{"compound": "Nb4Mo3Ru", "space_group": "Pmmm", "method": "r2SCAN", "Nb–Mo nearest-neighbor distance [Å]": 2.75, "Nb–Ru nearest-neighbor distance [Å]": 2.77}